Simulation summary

* monoclinic Al2Cu2OS3 (space group Pm, no. 6): r²SCAN O–neighbour distance averaged over the 4 closest atoms 1.991 Å, S–neighbour distance averaged over the 4 closest atoms 2.352 Å